First-principles data

Calculations on CsRbCa₂AsSb (No. 99) with r²SCAN+D4 yield a unit cell volume (6 atoms) of 233.4 Å³. With HSE06+D3(BJ), we obtain for GaSnSe3 (P-31m) a unit cell volume of 244.6 Å³, a number of formula units Z of 2 and a volume per atom of 24.46 Å³.